Simulation summary

CuGeTe₄ in C2/m | r2SCAN+rVV10 | mean Bader charge (Cu): 0.22 e | mean Bader charge (Ge): 0.32 e | mean Bader charge (Te): -0.13 e
barium lead tin sulfide (BaPb₂SnS₄) in Imma | r2SCAN+rVV10 | mean Bader basin volume (Ba): 25.5 Å³ | mean Bader basin volume (Pb): 25.1 Å³ | mean Bader basin volume (Sn): 24.1 Å³ | mean Bader basin volume (S): 29.7 Å³
SrY5Mg6 in Immm | r²SCAN | states at the Fermi level: 0.85 per eV per atom
gallium aluminum phosphide (GaAl₃P₄) in P-43m, point defect Cd_Al | r2SCAN, against HSE06's band edges | defect's donor level, below the conduction-band bottom: 2.11 eV | defect's acceptor level, above the valence-band top: 0.26 eV | defect's deepest level, from the nearer band edge: 0.26 eV